Task: estimate the GGA-PBEsol result for CaTlInPbI6 in R3, #146.
Answer: unit cell volume (hexagonal axes) 1288 Å³ and number of formula units Z 3

Task: estimate the PET-MAD-S 1.6 (machine-learned potential) result for HfSi2 in Fddd, #70.
Answer: unit cell volume 383.8 Å³, number of atoms in the cell 24 and volume per atom 15.99 Å³

Task: estimate the r²SCAN result for NbRh2Zn in I4/mmm, #139.
Answer: unit cell volume (Z = 2) 116.7 Å³

Task: estimate the r²SCAN result for NaAl2 in Imma.
Answer: unit cell volume 266.3 Å³ and number of formula units Z 4

Q: What does PET-OMAD-S (machine-learned potential) give for AgIn2 in Fm-3m, #225?
A: The unit cell volume (Z = 4) is 281.0 Å³.

Q: What does optB88-vdW give for HfCuSn in F-43m, #216?
A: The unit cell volume (Z = 4) is 237.5 Å³ and the volume per atom is 19.79 Å³.

Q: What does PET-OMAD-S (machine-learned potential) give for HfAuCuIn in F-43m, #216?
A: The unit cell volume (16 atoms) is 278.0 Å³.

Task: estimate the LDA result for CdZnTe2 in P3m1, #156.
Answer: unit cell volume 491.4 Å³ and number of formula units Z 4

Task: estimate the r²SCAN result for TiCd in P4/nmm, #129.
Answer: unit cell volume (4 atoms) 75.25 Å³

Task: estimate the PET-MAD-S 1.6 (machine-learned potential) result for Li2AgVO4 in P-6m2.
Answer: unit cell volume 97.67 Å³ and number of formula units Z 1

Task: estimate the HSE result for Co15AgSn4 in P4/mmm, #123 (remark: doubtful).
Answer: unit cell volume 284.5 Å³ and number of formula units Z 1

Q: What does r²SCAN give for K2MgI4 in I4/mmm, #139?
A: The unit cell volume is 591.3 Å³ and the number of atoms in the cell is 14.

Q: What does r²SCAN give for Ba4Fe4O11 in P1, #1?
A: The unit cell volume is 786.0 Å³ and the number of atoms in the cell is 57.

Task: estimate the MACE-MPA-0 (machine-learned potential) result for Rb3OsS4 in I4/mmm, #139 (remark: doubtful: it relaxed to a cell whose proportions differ from the given one's by over 8%).
Answer: unit cell volume (Z = 2) 523.3 Å³

Q: What does PET-OMAD-S (machine-learned potential) give for SnCd5SeTe5 in Cm, #8?
A: The unit cell volume is 641.7 Å³ and the number of atoms in the cell is 24.

Task: estimate the PBEsol+D3 result for Cu2C4N2H4IBr in P1, #1.
Answer: unit cell volume 187.9 Å³ and number of formula units Z 1